{"compound": "ScTi3Mn8", "space_group": "C2/m", "method": "r2SCAN", "density [g/cm³]": 5.81, "cohesive energy [eV/atom]": 3.75, "states at Fermi level [per eV per atom]": 0.71}
{"compound": "K2Ta5N8", "space_group": "P2/m", "system": "(001) surface", "method": "r2SCAN", "work function [eV]": 2.74}